Compound & Theory & Density [g cm⁻³] & Total atomic number density [atoms/nm³] & Average cation coordination number \\
\hline
a-Si28.1Mg7.9O64 & a learned potential & 2.306 & 69.264 & 4.106 \\